Calculations on SrCaSn2P2 (P4mm) with r²SCAN+rVV10 yield an orbital-resolved DOS at EF for Sr 4d (eV⁻¹ per Sr atom) of 0.099, an orbital-resolved DOS at EF for Ca 3d (eV⁻¹ per Ca atom) of 0.080, an orbital-resolved DOS at EF for Sn 5s (eV⁻¹ per Sn atom) of 0.043, an orbital-resolved DOS at EF for Sn 5p (eV⁻¹ per Sn atom) of 0.33 and an orbital-resolved DOS at EF for P 3p (eV⁻¹ per P atom) of 0.27.